Calculated properties

* MgF2(110) [P4_2/mnm] on a SiC2N4(110) [Pn-3m] substrate: r²SCAN+rVV10 with HSE06 band edges valence band discontinuity ΔE_v (positive if higher in the film) -1.56 eV, conduction band discontinuity ΔE_c (positive if higher in the film) 2.51 eV
* Mg2AgAu4Al (No. 166): DFT-r2SCAN bare conduction-electron plasma energy E_p 7.58 eV, lowest unscreened intraband plasma energy over electric-field directions 7.04 eV, localised surface plasmon Q factor (−ε_1/ε_2) for 633 nm light 0.95, percentage of solar radiation absorbed by an opaque slab 19 %, daylight transmission at 10 nm thickness 19 %, width of the energy range where the principal components of Re ε differ in sign 0.00 eV